Computed values

r²SCAN gives Sc3Co2Ge3 in Cmcm a first-neighbor distance r(Co–Ge) of 2.31 angstrom and a first-neighbor distance r(Sc–Ge) of 2.73 angstrom. HSE06 gives Li2MgSe4Si in No. 121 a calculated bandgap of 3.36 eV. DD-RSH-CAM gives H_i in BaSnF4 (barium tin tetrafluoride) in No. 129 an ε(+/−) − Ev of 3.71 eV and an Ec − ε(+/−) of 2.05 eV. HSE06 gives HoIO6Sr in No. 163 (remark: 4f levels left out) a calculated minimum direct energy gap of 4.65 eV, a calculated Eg (with SOC) of 4.54 eV and a calculated smallest same-k valence-to-conduction gap with SOC of 4.63 eV.